1. Ti2Au2InGa3 in Fmmm, No. 69: PET-MAD-S 1.6 (machine-learned potential) transverse speed of sound in a polycrystal 1.998 km/s, elastic Debye temperature 260.5 K
2. Ca4BiPO in I4mm, No. 107, at 300 K: r2SCAN lattice thermal conductivity (a) 2.7 W/(m K), lattice thermal conductivity (b) 2.7 W/(m K), lattice thermal conductivity (c) 2.2 W/(m K)